First-principles data

1. AgCuNiSn (Pmm2): PET-OMat-S (machine-learned potential) (remark: doubtful: it relaxed to a cell whose proportions differ from the given one's by over 8%) cell volume 124.2 Å³, number of atoms in the cell 8
2. monoclinic ordered Cd0.8Zn0.2Se0.2S0.8 (Cm, no. 8): Stillinger-Weber (force field) cell volume (20 atoms) 485.4 Å³, volume per atom 24.27 Å³
3. hexagonal PdYSi (P63/mmc, no. 194): r2SCAN (remark: doubtful: it relaxed to a cell whose proportions differ from the given one's by over 8%) cell volume (6 atoms) 120.1 Å³
4. Na7LiTe4 (P-43m): PET-OMat-S (machine-learned potential) cell volume 380.7 Å³, number of atoms in the cell 12
5. tetragonal Ni8CrV (P4/m, no. 83): r2SCAN cell volume 106.3 Å³, number of formula units Z 1
6. tetragonal perovskite caesium lead chloride (P4/mbm, no. 127): r2SCAN+rVV10 cell volume (Z = 2) 346.7 Å³, volume per atom 34.67 Å³
7. orthorhombic Ti3O4F4 (Cmmm, no. 65): r2SCAN cell volume (Z = 2) 288.6 Å³, volume per atom 13.12 Å³
8. full-Heusler SnFeRh2 (Fm-3m, no. 225): r2SCAN cell volume 240.2 Å³, number of atoms in the cell 16
9. cubic AlCoNb6 (Pm-3, no. 200): r2SCAN cell volume 134.5 Å³, number of formula units Z 1
10. trigonal RhPCl2 (P3m1, no. 156): vdW-DF2 cell volume 88.67 Å³, number of formula units Z 1, volume per atom 22.17 Å³
11. rhombohedral PbB2GeO6 (R-3, no. 148): optB88-vdW cell volume (hexagonal axes) 336.9 Å³, number of formula units Z 3
12. monoclinic Ta4Cu2O11 (C2/c, no. 15): r2SCAN+U cell volume 834.4 Å³, number of atoms in the cell 68
13. rhombohedral ordered Ga0.5In0.5Bi (R3m, no. 160): PBEsol cell volume (hexagonal axes, 12 atoms) 417.9 Å³, volume per atom 34.82 Å³
14. Fe2GeS4 (I-42m): r2SCAN cell volume (14 atoms) 291.8 Å³
15. rhombohedral Ca2BN5 (R-3m, no. 166): r2SCAN cell volume (hexagonal axes) 369.6 Å³, number of atoms in the cell 24
16. rhombohedral Ce2TeH4 (R-3m, no. 166): r2SCAN cell volume (hexagonal axes) 332.3 Å³, number of atoms in the cell 21
17. cubic strontium pyrotantalate (Fd-3m, no. 227): PBE cell volume 1238 Å³, number of atoms in the cell 88
18. MnB2 (P6/mmm): r2SCAN cell volume 23.62 Å³, number of formula units Z 1, volume per atom 7.875 Å³
19. tetragonal PtNiSc2C (P4/mmm, no. 123): r2SCAN cell volume (5 atoms) 74.45 Å³
20. tetragonal Ni4Fe (I4/m, no. 87): MACE-MPA-0 (machine-learned potential) cell volume (Z = 2) 111.2 Å³, volume per atom 11.12 Å³
21. tetragonal Co2RhTi (P4/mmm, no. 123): r2SCAN+rVV10 cell volume (4 atoms) 47.98 Å³, volume per atom 12.00 Å³
22. tetragonal ReWTa4B4 (P4/m, no. 83): r2SCAN cell volume (Z = 1) 120.3 Å³
23. tetragonal In2Au4Sr (I4/mmm, no. 139): r2SCAN cell volume 301.1 Å³, number of atoms in the cell 14
24. trigonal Mg5SrP4 (P-3m1, no. 164): PBEsol cell volume 209.5 Å³, number of formula units Z 1